[r2SCAN+rVV10] GaLiP₂Se₆ (space group P3̄1c): mean Bader basin volume (Li) = 3.8 Å³, mean Bader basin volume (Ga) = 12.6 Å³, mean Bader basin volume (P) = 15.0 Å³, mean Bader basin volume (Se) = 30.6 Å³
[r2SCAN] lead zinc fluoride PbZnF₆ (space group R3̄): mean Bader basin volume (Pb) = 13.0 Å³, mean Bader basin volume (Zn) = 8.4 Å³, mean Bader basin volume (F) = 14.9 Å³
[r2SCAN] ThCr2Si2-type HoIr₂Si₂: mean Bader basin volume (Ho) = 15.0 Å³, mean Bader basin volume (Ir) = 21.3 Å³, mean Bader basin volume (Si) = 11.7 Å³
[r2SCAN] Y-Ag-Al compound YAg₈Al₄ (space group I4/mmm): mean Bader basin volume (Y) = 16.4 Å³, mean Bader basin volume (Ag) = 20.8 Å³, mean Bader basin volume (Al) = 11.4 Å³
[r2SCAN] lanthanum nickel silicide LaNi₉Si₃ (space group C2/m): mean Bader basin volume (La) = 17.7 Å³, mean Bader basin volume (Ni) = 11.8 Å³, mean Bader basin volume (Si) = 11.6 Å³
[r2SCAN] potassium lithium tin fluoride KLiSnF₆ (space group P3̄1c): mean Bader basin volume (K) = 20.5 Å³, mean Bader basin volume (Li) = 3.0 Å³, mean Bader basin volume (Sn) = 9.3 Å³, mean Bader basin volume (F) = 16.7 Å³
[r2SCAN+rVV10] Bi3S4 (space group R-3m): mean Bader basin volume (Bi) = 24.0 Å³, mean Bader basin volume (S) = 27.8 Å³
[r2SCAN] La-Ag-Ga compound LaAg₄Ga (space group F4̄3m): mean Bader basin volume (La) = 21.9 Å³, mean Bader basin volume (Ag) = 19.5 Å³, mean Bader basin volume (Ga) = 23.3 Å³
[r2SCAN+rVV10] CuFr₅O₂Se (space group P4/mmm): mean Bader basin volume (Fr) = 42.2 Å³, mean Bader basin volume (Cu) = 26.1 Å³, mean Bader basin volume (O) = 16.5 Å³, mean Bader basin volume (Se) = 51.7 Å³
[r2SCAN] La-Pd-Zn compound La₄PdZn (space group F4̄3m): mean Bader basin volume (La) = 29.8 Å³, mean Bader basin volume (Pd) = 30.2 Å³, mean Bader basin volume (Zn) = 29.1 Å³
[r2SCAN] F₈H₂Na₂Sn (space group C2/m): mean Bader basin volume (Na) = 8.2 Å³, mean Bader basin volume (Sn) = 9.3 Å³, mean Bader basin volume (H) = 0.9 Å³, mean Bader basin volume (F) = 15.6 Å³
[r2SCAN] HfNiCuIn (space group F-43m): mean Bader basin volume (Hf) = 14.0 Å³, mean Bader basin volume (Ni) = 15.7 Å³, mean Bader basin volume (Cu) = 14.7 Å³, mean Bader basin volume (In) = 17.7 Å³
[r2SCAN] CaO₁₁P₄ (space group Cmce): mean Bader basin volume (Ca) = 12.2 Å³, mean Bader basin volume (P) = 3.0 Å³, mean Bader basin volume (O) = 17.7 Å³
[r2SCAN+rVV10] Ba-Ir-Cu compound Ba₈IrCu₂ (space group C2/m): mean Bader basin volume (Ba) = 51.8 Å³, mean Bader basin volume (Ir) = 43.2 Å³, mean Bader basin volume (Cu) = 38.2 Å³
[r2SCAN] lanthanum yttrium cobalt phosphide La₃YCo₈P₈ (space group P4/mmm): mean Bader basin volume (La) = 20.8 Å³, mean Bader basin volume (Y) = 13.7 Å³, mean Bader basin volume (Co) = 11.4 Å³, mean Bader basin volume (P) = 17.6 Å³
[r2SCAN+rVV10] rubidium yttrium magnesium bromide RbYMgBr₆ (space group P3̄1c): mean Bader basin volume (Rb) = 29.6 Å³, mean Bader basin volume (Y) = 14.7 Å³, mean Bader basin volume (Mg) = 6.0 Å³, mean Bader basin volume (Br) = 42.3 Å³
[r2SCAN+U] C₂CrFrO₆ (space group R3̄): mean Bader basin volume (Fr) = 41.2 Å³, mean Bader basin volume (Cr) = 7.8 Å³, mean Bader basin volume (C) = 3.2 Å³, mean Bader basin volume (O) = 14.1 Å³
[r2SCAN] Sc3AsP2 (space group Pnma): mean Bader basin volume (Sc) = 10.7 Å³, mean Bader basin volume (As) = 28.7 Å³, mean Bader basin volume (P) = 27.7 Å³
[r2SCAN] Sr2GaSn2 (space group C2/m): mean Bader basin volume (Sr) = 21.8 Å³, mean Bader basin volume (Ga) = 26.0 Å³, mean Bader basin volume (Sn) = 41.1 Å³
[r2SCAN] Mg-Pt-In compound Mg₈Pt₂In (space group C2/m): mean Bader basin volume (Mg) = 7.6 Å³, mean Bader basin volume (Pt) = 52.4 Å³, mean Bader basin volume (In) = 52.5 Å³
[r2SCAN] hexagonal epsilon-NNb: mean Bader basin volume (Nb) = 11.1 Å³, mean Bader basin volume (N) = 10.6 Å³
[r2SCAN+rVV10] C12H12CdCl2N2O2 (space group P-1): mean Bader basin volume (N) = 14.0 Å³, mean Bader basin volume (H) = 5.6 Å³, mean Bader basin volume (Cd) = 15.6 Å³, mean Bader basin volume (C) = 8.5 Å³, mean Bader basin volume (O) = 14.1 Å³, mean Bader basin volume (Cl) = 28.1 Å³